{"formula": "(001) ScSbS3 surface", "sg": "P2_1/m", "xc": "r2SCAN+rVV10", "surface ionisation energy [eV]": 5.78}
{"formula": "Sb2S2Te", "case": "two-dimensional (2D) nanosheet, two layers, parallel, S over Te", "xc": "HSE12s", "ionisation energy [eV]": 6.15}
{"formula": "RbTmS2", "sg": "R-3m", "case": "(10-14) surface, ending in S over RbTm, from the bulk band edges", "xc": "HSE06 hybrid DFT", "remark": "4f levels left out", "surface ionisation energy [eV]": 5.17}
{"formula": "(10-14) CsSmS2 surface", "sg": "R-3m", "case": "terminated by S over CsSm, from the bulk band edges", "xc": "r2SCAN+rVV10", "remark": "4f levels left out", "surface ionisation energy [eV]": 4.73}
{"formula": "(100) BaYAgO3 surface", "sg": "P2_1/m", "case": "terminated by Ba over O, from the bulk band edges", "xc": "r2SCAN meta-GGA", "surface ionisation energy [eV]": 1.97}
{"formula": "(111) half-Heusler TiNiSn surface", "case": "terminated by Ti over Ni, from the bulk band edges", "xc": "r2SCAN meta-GGA", "surface ionisation energy [eV]": 3.81}
{"formula": "C3H8Cl5N2NaO2Os", "sg": "P-1", "case": "(100) surface, ending in H over H, C (out of CHN), N (out of HNClO), Cl, C, HClO (out of HNClO), H, HN (out of CHN), C, NaOs and H, from the bulk band edges", "xc": "r2SCAN+rVV10", "surface ionisation energy [eV]": 5.34}
{"formula": "(100) BeTl2SiTe4 surface", "sg": "I-42m", "case": "8.3 Å film", "xc": "MS0", "surface ionisation energy [eV]": 5.55}
{"formula": "(11-1) Cu2CdSnTe3S surface", "sg": "Cm", "case": "terminated by Cu over Te, from the bulk band edges", "xc": "r2SCAN+rVV10", "surface ionisation energy [eV]": 5.15}
{"formula": "(0001) KNbTeO6 surface", "sg": "P-31c", "xc": "r2SCAN meta-GGA", "surface ionisation energy [eV]": 5.91}
{"formula": "Tl2Zn(SO4)2·6H2O", "sg": "P21/c", "case": "(001) surface, ending in H (out of OH2) over half a plane of H, OH (out of OH2), 2 O, H, Tl, O, SH, O, O, H, ZnO2, H, O, O, SH, O, Tl, H, 2 O, OH2, 2 H, OH2 and 2 O, from the bulk band edges", "xc": "HSE06 hybrid DFT", "surface ionisation energy [eV]": 7.39}
{"formula": "SiO2", "sg": "P6222", "case": "(11-20) surface, ending in half a plane of Si over 2 O, from the bulk band edges", "xc": "HSE06 hybrid DFT", "surface ionisation energy [eV]": 9.15, "experiment": "SiO2 (amorphous): surface ionisation energy = 9.4 eV"}